Computed values

* B20 RuGe (space group P213), (110) surface: r²SCAN+rVV10 γ_surf 2.1 J/m²
* trigonal Ba3NiTa2O9 (0001) (space group P-3m1), outermost layer a half layer of Ni, subsurface Ba: r²SCAN+U γ_surf 1.1 J/m²
* orthorhombic YZr5Zn6 (001) (space group Immm), 14.1 Å slab: hybrid DFT (HSE06) (remark: doubtful: it includes the strain energy of another functional's geometry) γ_surf 1.8 J/m²
* orthorhombic YFe5B2 (103) (space group Immm): DFT (r2SCAN) γ_surf 2.3 J/m²
* tetragonal Pr2BC2 (211) (space group I4/mmm): DFT (r2SCAN) γ_surf 1.1 J/m²
* orthorhombic ThGe2 (130) (space group Cmmm): DFT (r2SCAN) γ_surf 1.0 J/m²
* Ni4In (space group I4/m), (110) surface: DFT (r2SCAN) γ_surf 1.8 J/m²
* LaCuOI2 (space group P21/m), (013) surface: DFT (r2SCAN) (remark: perhaps lowered by a distortion) γ_surf 0.3 J/m²
* K3AuTe (space group Cmcm), (111) surface: DFT (r2SCAN) γ_surf 0.2 J/m²
* Mg2CdZn2Se5 (space group I-4m2), (100) surface, 8.2 Å film: PBEsol+D3 (remark: doubtful: it includes the strain energy of another functional's geometry) γ_surf 0.6 J/m²
* C8N2F4 (space group P212121), (100) surface: r²SCAN+rVV10 γ_surf 0.2 J/m²
* Fr5HF4 (space group I4/m), (110) surface, 13.7 Å film: hybrid DFT (HSE06) γ_surf 0.2 J/m²
* cubic Mn15Ni16Ru (111) (space group Fm-3m): DFT (r2SCAN) γ_surf 2.2 J/m²
* monoclinic Sr6Zn2N (010) (space group P21/c), outermost layer Sr, subsurface Sr: DFT (r2SCAN) γ_surf 0.6 J/m²
* monoclinic Li3Sr3La5O12 (001) (space group Pm): DFT (r2SCAN) γ_surf 0.8 J/m²
* triclinic MnIn8(PF6)7F6 (10-1) (space group P1): DFT (r2SCAN) (remark: perhaps lowered by a distortion) γ_surf 0.1 J/m²
* tetragonal MgZnSb4 (001) (space group P41): DFT (r2SCAN) γ_surf 0.3 J/m²
* hexagonal TiMoN2 (10-13) (space group P63/mmc): DFT (r2SCAN) γ_surf 1.1 J/m²
* Ti2NiIr (space group Fm-3m), (111) surface, ending in half a plane of Ni over Ti: DFT (r2SCAN) γ_surf 1.9 J/m²
* VRh2 (space group Pnma), (010) surface, 8.1 Å film: DFT (r2SCAN) γ_surf 2.4 J/m²
* orthorhombic Hf3CBi (010) (space group Cmcm): DFT (r2SCAN) γ_surf 1.0 J/m²
* CaMn2Sb2 (space group P-3m1), (11-20) surface, 4.2 Å film: DFT-LDA (remark: not the ground state; doubtful: it includes the strain energy of another functional's geometry) γ_surf 0.9 J/m²
* trigonal CoAl5Te3O18 (02-21) (space group P321), NSP calculation: DFT (r2SCAN) (remark: may be polar) γ_surf 1.7 J/m²
* orthorhombic Ca2In (102) (space group Pnma): DFT (r2SCAN) (remark: perhaps lowered by a distortion) γ_surf 0.7 J/m²